Simulation summary

Task: estimate the HSE result for triclinic Ga7N3Sb2As2 (space group P1, triclinic).
Answer: energy of formation -0.13 eV per atom

Q: What does r²SCAN give for rhombohedral Ca2Pt6GaB (space group R-3m, rhombohedral)?
A: The wavelength (dip in reflectance) is 570 nm and the reflectance (dip in reflectance) is 52 %.

Task: estimate the r²SCAN result for orthorhombic Ba2Au3Ga5 (space group Ibam, orthorhombic).
Answer: volume 22.6 Å³ per atom

Task: estimate the r2SCAN with HSE06 band edges result for an O-site vacancy in triclinic Li2W2O7 (space group P-1, triclinic) (2i position, fractional coordinates 0.08, 0.71, 0.87).
Answer: emission width at 300 K (hole capture at charge +1) 0.75 eV

Q: What does r²SCAN give for orthorhombic La5PdSn2 (space group Pbam, orthorhombic)?
A: The states at the Fermi level per eV per atom of its element (La 5d) is 0.87, the states at the Fermi level per eV per atom of its element (La 4f) is 0.071, the states at the Fermi level per eV per atom of its element (Pd 4d) is 0.12, the states at the Fermi level per eV per atom of its element (Sn 5s) is 0.006 and the states at the Fermi level per eV per atom of its element (Sn 5p) is 0.19.

Task: estimate the r²SCAN result for Ni4Rh4Ga (space group I4/mmm).
Answer: bulk modulus 212 GPa

Q: What does r²SCAN give for tetragonal Li2HfTiPt2Ga2 (space group P-4m2, tetragonal)?
A: The electron mass (in the ab plane) is 1.8 m_e and the electron mass (along c) is 1.1 m_e.

Q: What does r2SCAN+rVV10 give for tetragonal AgHg2AlTe4 (space group I-42m, tetragonal) (temp. 300 K)?
A: The median free path (heat carriers) is 15 nm, the median speed (heat carriers) is 1.4 km/s and the median lifetime (heat carriers) is 12 ps.

Task: estimate the r²SCAN result for the (100) facet of tetragonal UPTe (space group I4/mmm, tetragonal) (4.0 Å thick film).
Answer: density of states within about 0.2 eV of the Fermi level 0.675 states/eV per atom, spin polarisation near the Fermi level 87.63 % and largest spin moment on one atom 2.448 μB

Q: What does r2SCAN with HSE06 band edges give for a Ba dopant on a Cs site in trigonal CsScMo2O8 (space group P-3m1, trigonal) (remark: further charges may be stable)?
A: The zero phonon line (hole capture at charge 0) is 3.89 eV, the relaxation energy (hole capture at charge 0) is 1.16 eV, the mean phonon energy (hole capture at charge 0) is 84 meV, the classical barrier to nonradiative capture (hole capture at charge 0) is 1.60 eV, the emission peak if radiative (hole capture at charge 0) is 2.73 eV and the emission width at 300 K (hole capture at charge 0) is 0.76 eV.

Q: What does r2SCAN+rVV10 give for rhombohedral Na3PaPu3Te8 (space group R-3m, rhombohedral)?
A: The energy of formation is -1.29 eV per atom.

Task: estimate the r2SCAN+rVV10 result for C13H10CuN2O6 (space group P-1).
Answer: electron density of states mass 15 m_e, effective density of conduction states at 300 K 1.4e+21 per cm³, distance to the next conduction band of its spin 0.01 eV, distance to the conduction bottom of the other spin 0.47 eV, hole mass 17 m_e and hole density of states mass 7.5 m_e

Task: estimate the HSE result for tetragonal WAl4 (space group I4/m, tetragonal).
Answer: energy of formation -0.13 eV per atom

Q: What does r²SCAN give for rhombohedral Cs2Pt(IO3)6 (space group R-3, rhombohedral)?
A: The elastic constant (C15) is 1.2 GPa.

Task: estimate the r²SCAN result for CaScGa (space group P4/nmm).
Answer: energy of formation -0.46 eV per atom

Q: What does r2SCAN+rVV10 give for orthorhombic SrLa3Te4 (space group Cmmm, orthorhombic)?
A: The shear modulus is 27.2 GPa, the Young's modulus is 69.9 GPa, the Poisson ratio is 0.28, the density is 6.14 g/cm³, the hydrostatic bulk modulus is 54.1 GPa and the universal anisotropy index is 3.3.

Q: What does r²SCAN give for the (213) surface of CrCoNiCuH4 (space group I-4m2)?
A: The surface energy is 1.02 J/m².

Q: What does r2SCAN+rVV10 give for K2NbBr4Cl2 (space group C2/m)?
A: The net moment is 0.00 μB per atom.

Task: estimate the r²SCAN result for rhombohedral LiTaTeO6 (space group R3, rhombohedral) (temp. 300 K).
Answer: lattice thermal conductivity (a) 12 W/(m K), lattice thermal conductivity (b) 12 W/(m K) and lattice thermal conductivity (c) 17 W/(m K)

Task: estimate the GGA-PBEsol result for hexagonal TiNi7 (space group P-6m2, hexagonal).
Answer: lowest optical phonon at the zone centre (negative if imaginary) 136.9 cm⁻¹

Task: estimate the r2SCAN+rVV10 result for monoclinic K3AcNp2Se6 (space group C2/m, monoclinic).
Answer: net moment 0.67 μB per atom

Q: What does PET-OMat-S (machine-learned potential) give for tetragonal ordered K0.5Na1.5Te (space group P-4m2, tetragonal)?
A: The lowest optical phonon at the zone centre (negative if imaginary) is 55.37 cm⁻¹.

Task: estimate the r²SCAN result for orthorhombic MnCoSi.
Answer: elastic constant (C44) 121 GPa, elastic constant (C55) 99.4 GPa and elastic constant (C66) 110 GPa

Q: What does HSE06+BSE give for rhombohedral Na5InF8 (space group R-3m, rhombohedral) (initial space group R-3m)?
A: The binding energy of the lowest direct exciton is 1.811 eV, the energy of the lowest bright exciton is 5.030 eV, the onset of strong absorption (10 per μm) is 4.879 eV, the reflectance at 589 nm is 3.018 % and the refractive index at 589 nm is 1.421.